{"compound": "Bi₂CoMnO₆", "space_group": "P2₁/c", "method": "r²SCAN", "formation energy [eV/atom]": -1.5}
{"compound": "RbPt4Sb2", "space_group": "Cmmm", "method": "r2SCAN+rVV10", "formation energy [eV/atom]": -0.4}
{"compound": "Co₂B", "space_group": "I4/mcm", "method": "r²SCAN", "formation energy [eV/atom]": -0.2}
{"compound": "Li₂Ba₂LaP₂", "space_group": "R3̄m", "method": "r²SCAN", "formation energy [eV/atom]": -1.0}
{"compound": "SrMgCu", "space_group": "Pnma", "method": "PBE", "formation energy [eV/atom]": -0.1}
{"compound": "NaLi3Te2", "space_group": "Pn-3m", "method": "PET-OMAD-S (machine-learned potential)", "formation energy [eV/atom]": -1.0}
{"compound": "ScAlGeH", "space_group": "P4/nmm", "method": "r²SCAN", "formation energy [eV/atom]": -0.4}
{"compound": "Li₂ZnS₂", "space_group": "P4̄m2", "method": "r2SCAN+rVV10", "formation energy [eV/atom]": -1.2}
{"compound": "NaLi₂As", "space_group": "Fm3̄m", "method": "LDA", "formation energy [eV/atom]": -0.6}
{"compound": "BaSrAg₂As₂", "space_group": "P3̄m1", "method": "PBE", "formation energy [eV/atom]": -0.8}
{"compound": "RhIrO₄", "space_group": "I4₁md", "method": "r²SCAN", "formation energy [eV/atom]": -1.0}
{"compound": "NaAgCl₂", "space_group": "P4/mmm", "method": "r²SCAN", "formation energy [eV/atom]": -1.4}